{"formula": "BiCd₂AsTe₆", "sg": "P31m", "xc": "PBE", "unit cell volume [Å³]": 325.6, "number of formula units Z": 1, "volume per atom [Å³]": 32.56}
{"formula": "PbSnAg₂Br₆", "sg": "Cm", "xc": "r2SCAN", "conventional cell volume (20 atoms) [Å³]": 736.9}
{"formula": "Bi₂PtPd₆", "sg": "C2/m", "xc": "r2SCAN", "volume of the conventional unit cell [Å³]": 307.4, "number of formula units Z": 2}
{"formula": "InMg₃", "sg": "I4/mmm", "xc": "r2SCAN", "unit cell volume (8 atoms) [Å³]": 179.0}
{"formula": "HgCd₃S₃Se", "sg": "Amm2", "xc": "r2SCAN", "unit cell volume [Å³]": 423.5, "number of atoms in the cell": 16}
{"formula": "FeIr3Al4", "sg": "I4/mmm", "xc": "r2SCAN", "volume of the conventional unit cell [Å³]": 207.0, "number of formula units Z": 2}
{"formula": "Sn₇Ag₅Sr", "sg": "Imm2", "xc": "r2SCAN", "cell volume (26 atoms) [Å³]": 623.2, "volume per atom [Å³]": 23.97}
{"formula": "Ca2ThP2Br2", "sg": "R-3m", "xc": "r2SCAN+rVV10", "conventional cell volume (hexagonal axes, Z = 3) [Å³]": 592.6}